compound  space group  functional  remark  magnetic moment [μB per formula unit]
Ru3VZr2Si3  Amm2, no. 38  GGA-PBEsol  another spin order may be lower  0.85
GaMgF5  C222_1, no. 20  r²SCAN  -  0.00
CaCo2O4  Pnma  r²SCAN+U  -  0.00
N2O3  P-42_1m, no. 113  r²SCAN+rVV10  -  0.00
Bi2ZnY6  P-62m, no. 189  r²SCAN  -  6.11
κ-Ga2O3  Pna2_1, no. 33  r²SCAN  -  0.00
Ta2Ti3Zn2O13  P-1, no. 2  r²SCAN  -  0.00
RuSb12O20  I23  r²SCAN  -  0.00
Mo2InGaO6  Pm  PBEsol+SOC  another spin order may be lower  3.67
MgLi2S2  P4_2/nmc, no. 137  HSE  -  0.00
Cd2NiTeO6  P21/c  r²SCAN+rVV10  -  0.00
Cu3BaNa2P3  P-6m2, no. 187  r²SCAN+rVV10  -  0.00